Computed values

- RbSbTl (C2/m): r²SCAN+rVV10 average QTAIM charge of Rb 0.74 e, average QTAIM charge of Tl -0.03 e, average QTAIM charge of Sb -0.71 e
- AuNa₅O₃ (C2/m): DFT-r2SCAN average QTAIM charge of Na 0.84 e, average QTAIM charge of Au 0.06 e, average QTAIM charge of O -1.41 e
- BaLa₂O₇Sc₂ (P4₂/mnm): DFT-r2SCAN average QTAIM charge of Ba 1.55 e, average QTAIM charge of La 2.10 e, average QTAIM charge of Sc 2.06 e, average QTAIM charge of O -1.41 e
- Ag₄La (I4/mmm): DFT-r2SCAN average QTAIM charge of La 1.57 e, average QTAIM charge of Ag -0.39 e
- sodium orthotellurate (Na₆TeO₆) (R3̄): DFT-r2SCAN average QTAIM charge of Na 0.86 e, average QTAIM charge of Te 3.29 e, average QTAIM charge of O -1.41 e
- Ba₃N₂O₁₂Si₆ (P3̄): DFT-r2SCAN average QTAIM charge of Ba 1.67 e, average QTAIM charge of Si 3.29 e, average QTAIM charge of O -1.66 e, average QTAIM charge of N -2.41 e
- ordered Ba₃BiSb₀.₅As₀.₅ (P2₁/c): r²SCAN+rVV10 average QTAIM charge of Ba 1.27 e, average QTAIM charge of Bi -1.88 e, average QTAIM charge of Sb -1.90 e, average QTAIM charge of As -1.93 e
- CuRh₂V (Fm3̄m): DFT-r2SCAN average QTAIM charge of V 1.29 e, average QTAIM charge of Rh -0.67 e, average QTAIM charge of Cu 0.06 e